Formula & Symmetry & Theory & B$_{0}$ [GPa] \\
\hline
SrCaZnSb$_{2}$ & Cmc2$_{1}$ & r²SCAN+rVV10 & 42 \\